* InAlB2N4 (P3m1): r2SCAN unit cell volume 74.50 Å³, number of formula units Z 1
* Ti2Si2O7 (C2/m): r²SCAN+U unit-cell volume (22 atoms) 243.3 Å³
* In2Al2P3Sb (Cm): r2SCAN volume of the conventional unit cell 398.4 Å³, number of atoms in the cell 16
* ScPdZn (Cmcm): PET-MAD-S 1.6 (machine-learned potential) unit cell volume (Z = 4) 204.9 Å³